First-principles data

WIr2Cu (P4/mmm) by DFT-PBE → conventional cell volume (4 atoms) 57.27 Å³
orthorhombic AlAg4 (Immm) by DFT (LDA) → volume of the unit cell (Z = 2) 157.7 Å³